Calculated properties

When SrCdCu2As2 (space group P-3m1) is calculated with PBEsol, the cell volume V is 114.4 Å³ and the number of formula units Z is 1.
When YV₂Fe₄Si₆ (space group Cmcm) is calculated with PBE, the unit-cell volume is 695.2 Å³ and the number of atoms in the cell is 52.
When ferrite (elemental iron) is calculated with LDA, the unit cell volume (2 atoms) is 20.92 Å³ and the volume per atom is 10.46 Å³.
We ran r2SCAN on Ba₃NiRu₂Ir₃As₆ (space group F222) and found that its unit cell volume is 1281 Å³ and its number of formula units Z is 4.
We ran r2SCAN+D3(BJ) on AlTe (space group C2/m) and found that its volume of the unit cell is 251.3 Å³, its number of formula units Z is 4 and its volume per atom is 31.41 Å³.
We ran r2SCAN on MnZn₂Ge (space group P4/mmm) and found that its unit cell volume is 58.44 Å³ and its number of formula units Z is 1.
When Fe₃CrO₆ (space group Ia3̄) is calculated with r2SCAN+U, the unit cell volume is 825.6 Å³, the number of atoms in the cell is 80 and the volume per atom is 10.32 Å³.
When PrCuO2 (space group R-3m) is calculated with r2SCANh, the unit-cell volume (hexagonal axes) is 211.6 Å³ and the number of formula units Z is 3.
We ran r2SCAN on Rb₂NaRh₃F₁₂ (space group R3̄m) and found that its volume of the conventional unit cell (hexagonal axes) is 861.8 Å³, its number of atoms in the cell is 54 and its volume per atom is 15.96 Å³.
When Sc₄Pt₇As₆ (space group Im3̄m) is calculated with r2SCAN, the unit cell volume is 581.4 Å³, the number of atoms in the cell is 34 and the volume per atom is 17.10 Å³.
When Cd₄Zn₂SeS₃Te₂ (space group C2) is calculated with HSE06, the unit-cell volume (Z = 2) is 647.3 Å³.
When Ga₇NAs₆ (space group R3m) is calculated with PBEsol, the cell volume V (hexagonal axes) is 882.5 Å³ and the number of atoms in the cell is 42.